Simulation summary

Formula & Space group & Theory & Remark & Energy of mixing from Zn5S3Te2 and Cd5S3Te2 in the C2 structure [meV/atom] \\
\hline
triclinic Zn$_{4}$CdS$_{3}$Te$_{2}$ & P1 & PBEsol+D3(BJ) & doubtful: it includes the strain energy of another functional's geometry & 4.941 \\